Simulation summary

PET-OMat-S+D3(BJ) (machine-learned potential) run on O8 Ta1 Ti2 Y1 (I-4m2) finished: lowest zone-center optical phonon frequency (negative if imaginary) = 112.6 cm-1, lattice thermal conductivity (κxx + κyy + κzz)/3 at 300 K = 3.180 W/mK, κL perpendicular to c at 300 K = 2.860 W/mK, κL along the c axis at 300 K = 3.820 W/mK, direction-averaged lattice contribution to the thermal conductivity at 300 K with every element isotopically pure = 3.182 W/mK
r²SCAN + SOC run on orthorhombic BeSiN2 (Pna21), mobile holes (h⁺) finished: thermoelectric power at 900 K and a carrier density of 1e+18 cm⁻³ = 806 uV/K, thermoelectric power at 900 K and a carrier density of 1e+19 cm⁻³ = 608 uV/K, thermoelectric power at 900 K and a carrier density of 1e+20 cm⁻³ = 410 uV/K, thermoelectric power at 900 K and a carrier density of 1e+21 cm⁻³ = 219 uV/K
r²SCAN+rVV10 run on Au (P-3m1) finished: bulk modulus B = 118 GPa; vs experiment: Au (fcc, Fm-3m): bulk modulus = 173.2 GPa (293 K)
r²SCAN run on Bi5 S3 Sb1 Te6, Se(Te) defect (site 2 of 6) in a sheet, 1 out of 12 (remark: doubtful: the cells may differ in a second way, such as a distortion that only some of them made, so their differences needn't come from the stated change) finished: calculated widest gap in the density of states around EF = 1.094 eV, calculated E_gap (HOMO-LUMO) = 1.094 eV
HSE06 run on SnGeO3 (R3) (remark: doubtful: it includes the strain energy of another functional's geometry) finished: ΔE_mix vs. R-3 Sn2O3 and R-3 Ge2O3 = 18.96 meV per atom
r²SCAN run on H2 O3 P1 Tl1 (Pna21) finished: pressure derivative of the band gap = -101 meV/GPa, calculated band-gap deformation potential dE_g/d ln V = 1.27 eV, calculated V(∂Eg^dir/∂V) = 0.98 eV, bulk modulus −V(∂P/∂V) = 12.6 GPa
r²SCAN run on C2 Ga1 Nb3 (P63/mmc) finished: ρλ figure of merit along the worst transport axis = 50.3 ×10⁻¹⁶ Ω m²
r²SCAN run on TbIrSi (Pnma), (001) surface, ending in Tb over Si finished: change in distance of the outermost Tb atoms from the slab midplane on relaxation = -0.02 Å
r²SCAN+U run on TiTa2O6 (P42/mnm), at 300 K finished: cubic force at classical thermal amplitudes (% of harmonic) = 17, % of heat-carrying phonon scattering from 4ph processes = 10, wave-like tunneling share of κL in percent = 7
r²SCAN run on Sr5Zn2Sn5 (C2/m) finished: Fermi-level density of states = 0.36 per eV per atom
r²SCAN+rVV10 run on C16H10Br2F4N6O2 (P-1) finished: bulk/shear modulus ratio = 2.78, longitudinal sound velocity = 3.21 km/s, shear wave velocity = 1.58 km/s, average sound velocity = 1.78 km/s, Debye characteristic temperature = 239 K, minimum lattice thermal conductivity κ_min = 0.72 W/mK
HSE06 + SOC run on Ge1 Ni1 Pt2 (Fmmm) finished: undoped conductivity σ along lattice vector c divided by scattering time τ at 300 K = 63 ×10¹⁸ per Ω m s, undoped conductivity σ along lattice vector c divided by scattering time τ at 600 K = 68 ×10¹⁸ per Ω m s, undoped conductivity σ along lattice vector c divided by scattering time τ at 900 K = 75 ×10¹⁸ per Ω m s
r²SCAN+rVV10 run on In5 P3 Te3 (Pmm2) finished: volume-normalised absorption cross-section of a small spherical particle in water over 400–700 nm = 5.6 μm²/μm³, volume-normalised absorption cross-section of a small spherical particle in water over 700–1350 nm = 0.85 μm²/μm³
optB86b-vdW run on NiAs-type IrSb finished: calculated band gap = 0.00 eV
PBEsol run on Cd3 Se2 Sn2 Te3 (R3m), in the unit cell of Sn2Ge3Se2Te3 finished: density of states N(E) averaged over approximately EF ± 0.2 eV = 0.184 states/eV per atom
r²SCAN with HSE06 band edges run on DyPS4 (I41/acd), Ni on Dy's site, site 8a at 0 0.25 0.38, in the growth that favours it most finished: formation energy in the -3 charge state with the Fermi level at the valence band maximum = 8.17 eV